DFT results

formula & space group & functional & result \\
\hline
MgCaSr & Pnma, orthorhombic & r2SCAN & states at the Fermi level per eV per atom of its element (Sr 4d) 1.42; states at the Fermi level per eV per atom of its element (Ca 3d) 0.88 \\
CdBe$_{2}$Zr$_{2}$ & Cmmm, orthorhombic & r2SCAN & states at the Fermi level per eV per atom of its element (Zr 4d) 0.80; states at the Fermi level per eV per atom of its element (Cd 4d) 0.018 \\
Ta3Nb3Ir2 & R32 & r2SCAN & states at the Fermi level per eV per atom of its element (Ta 5d) 0.34; states at the Fermi level per eV per atom of its element (Nb 4d) 0.44; states at the Fermi level per eV per atom of its element (Ir 5d) 0.25 \\
ZrRhTe$_{2}$ & P2$_{1}$/c, monoclinic & r2SCAN+rVV10 & states at the Fermi level per eV per atom of its element (Rh 4d) 1.10; states at the Fermi level per eV per atom of its element (Zr 4d) 0.52; states at the Fermi level per eV per atom of its element (Te 5s) 0.016; states at the Fermi level per eV per atom of its element (Te 5p) 0.49 \\
W$_{3}$Nb$_{4}$ & Cm, monoclinic & r2SCAN & states at the Fermi level per eV per atom of its element (Nb 4d) 0.73; states at the Fermi level per eV per atom of its element (W 5d) 0.50 \\
CuAuTe & C2/m & r2SCAN+rVV10 & states at the Fermi level per eV per atom of its element (Cu 3d) 0.072; states at the Fermi level per eV per atom of its element (Au 5d) 0.055; states at the Fermi level per eV per atom of its element (Te 5s) 0.009; states at the Fermi level per eV per atom of its element (Te 5p) 0.32 \\
Ni5ZnAl2 & I4/mmm & r2SCAN & states at the Fermi level per eV per atom of its element (Ni 3d) 0.64; states at the Fermi level per eV per atom of its element (Zn 3d) 0.008; states at the Fermi level per eV per atom of its element (Al 3p) 0.24 \\
V$_{2}$NbAs$_{3}$ & Pmc2$_{1}$, orthorhombic & r2SCAN & states at the Fermi level per eV per atom of its element (Nb 4d) 0.24; states at the Fermi level per eV per atom of its element (V 3d) 0.30; states at the Fermi level per eV per atom of its element (As 4s) 0.003; states at the Fermi level per eV per atom of its element (As 4p) 0.060 \\
Sn$_{6}$Rh$_{6}$Sr & Immm, orthorhombic & r2SCAN & states at the Fermi level per eV per atom of its element (Sr 4d) 0.19; states at the Fermi level per eV per atom of its element (Rh 4d) 0.33; states at the Fermi level per eV per atom of its element (Sn 5s) 0.021; states at the Fermi level per eV per atom of its element (Sn 5p) 0.24 \\
Au$_{2}$K$_{6}$Rb$_{2}$O & P$\bar{3}$1m, trigonal & r2SCAN & states at the Fermi level per eV per atom of its element (Au 5d) 0.006; states at the Fermi level per eV per atom of its element (O 2p) 0.11 \\
Ni$_{6}$LaAs$_{4}$ & P$\bar{6}$m2, hexagonal & r2SCAN & states at the Fermi level per eV per atom of its element (La 5d) 0.28; states at the Fermi level per eV per atom of its element (La 4f) 0.082; states at the Fermi level per eV per atom of its element (Ni 3d) 0.51; states at the Fermi level per eV per atom of its element (As 4s) 0.053; states at the Fermi level per eV per atom of its element (As 4p) 0.29 \\
AuAg$_{8}$F$_{6}$ & P$\bar{3}$, trigonal & r2SCAN & states at the Fermi level per eV per atom of its element (Ag 4d) 0.046; states at the Fermi level per eV per atom of its element (Au 5d) 0.014; states at the Fermi level per eV per atom of its element (F 2p) 0.053 \\
Zn$_{5}$Au$_{4}$Ta & P4/mmm, tetragonal & r2SCAN & states at the Fermi level per eV per atom of its element (Ta 5d) 0.77; states at the Fermi level per eV per atom of its element (Au 5d) 0.062; states at the Fermi level per eV per atom of its element (Zn 3d) 0.007 \\
Cu$_{3}$PSe$_{4}$ & P$\bar{4}$3m, cubic & r2SCAN & states at the Fermi level per eV per atom of its element (Cu 3d) 0.25; states at the Fermi level per eV per atom of its element (P 3p) 0.041; states at the Fermi level per eV per atom of its element (Se 4p) 0.27 \\
ZnPt$_{7}$Ge$_{2}$ & I4/mmm, tetragonal & r2SCAN & states at the Fermi level per eV per atom of its element (Pt 5d) 0.47; states at the Fermi level per eV per atom of its element (Zn 3d) 0.009; states at the Fermi level per eV per atom of its element (Ge 4s) 0.053; states at the Fermi level per eV per atom of its element (Ge 4p) 0.24 \\
In$_{5}$Au & C2/m, monoclinic & r2SCAN & states at the Fermi level per eV per atom of its element (Au 5d) 0.079; states at the Fermi level per eV per atom of its element (In 5s) 0.10; states at the Fermi level per eV per atom of its element (In 5p) 0.36 \\
RhRuY$_{2}$ & P4/mmm, tetragonal & r2SCAN & states at the Fermi level per eV per atom of its element (Y 4d) 0.33; states at the Fermi level per eV per atom of its element (Ru 4d) 0.40; states at the Fermi level per eV per atom of its element (Rh 4d) 0.37 \\
TiMn$_{2}$Se$_{3}$ & Pm, monoclinic & r2SCAN+rVV10 & states at the Fermi level per eV per atom of its element (Mn 3d) 0.23; states at the Fermi level per eV per atom of its element (Ti 3d) 1.14; states at the Fermi level per eV per atom of its element (Se 4p) 0.10 \\
Rh2Zn & C2/m & r2SCAN & states at the Fermi level per eV per atom of its element (Rh 4d) 1.23; states at the Fermi level per eV per atom of its element (Zn 3d) 0.021 \\
VSn2 & I4/mcm & r2SCAN & states at the Fermi level per eV per atom of its element (V 3d) 0.44; states at the Fermi level per eV per atom of its element (Sn 5s) 0.037; states at the Fermi level per eV per atom of its element (Sn 5p) 0.20 \\
Au$_{6}$Cu$_{2}$Pd$_{3}$ & P$\bar{1}$, triclinic & r2SCAN & states at the Fermi level per eV per atom of its element (Pd 4d) 0.32; states at the Fermi level per eV per atom of its element (Cu 3d) 0.092; states at the Fermi level per eV per atom of its element (Au 5d) 0.086 \\
MoW$_{2}$Ta$_{3}$ & Cmmm, orthorhombic & r2SCAN & states at the Fermi level per eV per atom of its element (Ta 5d) 0.48; states at the Fermi level per eV per atom of its element (W 5d) 0.75; states at the Fermi level per eV per atom of its element (Mo 4d) 0.73 \\
Hf2RhPt & Pmc21 & r2SCAN & states at the Fermi level per eV per atom of its element (Hf 5d) 0.98; states at the Fermi level per eV per atom of its element (Rh 4d) 0.26; states at the Fermi level per eV per atom of its element (Pt 5d) 0.15 \\
Ga$_{5}$Pt & I4/mcm, tetragonal & r2SCAN & states at the Fermi level per eV per atom of its element (Pt 5d) 0.061; states at the Fermi level per eV per atom of its element (Ga 4s) 0.037; states at the Fermi level per eV per atom of its element (Ga 4p) 0.10 \\
CaAu2Zn3 & P6/mmm & r2SCAN & states at the Fermi level per eV per atom of its element (Ca 3d) 0.50; states at the Fermi level per eV per atom of its element (Au 5d) 0.064; states at the Fermi level per eV per atom of its element (Zn 3d) 0.007 \\
Hf2NiAg3 & P4mm & r2SCAN & states at the Fermi level per eV per atom of its element (Hf 5d) 0.43; states at the Fermi level per eV per atom of its element (Ni 3d) 0.18; states at the Fermi level per eV per atom of its element (Ag 4d) 0.024 \\
RhNdGe & Pnma, orthorhombic & r2SCAN & states at the Fermi level per eV per atom of its element (Nd 5d) 0.66; states at the Fermi level per eV per atom of its element (Rh 4d) 0.54; states at the Fermi level per eV per atom of its element (Ge 4s) 0.032; states at the Fermi level per eV per atom of its element (Ge 4p) 0.39 \\
GaCuMg & P$\bar{6}$2m, hexagonal & r2SCAN & states at the Fermi level per eV per atom of its element (Cu 3d) 0.067; states at the Fermi level per eV per atom of its element (Ga 4s) 0.066; states at the Fermi level per eV per atom of its element (Ga 4p) 0.42 \\
HfMnCo4 & F-43m & r2SCAN & states at the Fermi level per eV per atom of its element (Hf 5d) 0.57; states at the Fermi level per eV per atom of its element (Mn 3d) 0.36; states at the Fermi level per eV per atom of its element (Co 3d) 1.23 \\
Cu$_{4}$PdHf & F$\bar{4}$3m, cubic & r2SCAN & states at the Fermi level per eV per atom of its element (Hf 5d) 0.66; states at the Fermi level per eV per atom of its element (Pd 4d) 0.089; states at the Fermi level per eV per atom of its element (Cu 3d) 0.14 \\
Cu$_{4}$FeSc$_{5}$ & P4/mmm, tetragonal & r2SCAN & states at the Fermi level per eV per atom of its element (Sc 3d) 0.79; states at the Fermi level per eV per atom of its element (Fe 3d) 1.57; states at the Fermi level per eV per atom of its element (Cu 3d) 0.11 \\
CrSc$_{3}$C$_{4}$ & Immm, orthorhombic & r2SCAN & states at the Fermi level per eV per atom of its element (Sc 3d) 0.074; states at the Fermi level per eV per atom of its element (Cr 3d) 0.10; states at the Fermi level per eV per atom of its element (C 2p) 0.057 \\